## Pt$_{2}$IrRh$_{4}$Fe (P2/m), Ir-193 Moessbauer spectrometry
DFT (r2SCAN) results
isomer shift against Ir metal (Ir): 0.71 mm/s

## LiIrS$_{2}$O$_{8}$ (C2/m), Ir-193 Moessbauer spectrometry
DFT (r2SCAN) results
isomer shift against Ir metal (Ir): -2.84 mm/s